Computed values

r²SCAN run on BaSrSn4 (space group P2/m) finished: N(E_F) = 0.059 per eV per atom
r²SCAN, at 0 K, by one route run on VTi₃Pb₄O₁₂ (space group I4mm) finished: spontaneous polarisation = 127.1 μC cm⁻²
r²SCAN shifted to the HSE06 gap run on AgYSiS₄ (space group P2₁/m) finished: b-axis refractive index at 589 nm = 2.42, refractive index n for 589 nm light polarised at 39° to the c axis = 2.43, refractive index n at 33° from [100] (λ = 589 nm) = 2.54
r²SCAN+rVV10 run on Ti₃O(0001)/Mg₃Sb₂(10-11), coincidence cell 2 (remark: this method failed a lab check: work of separation) finished: separation work = 2.13 J m-2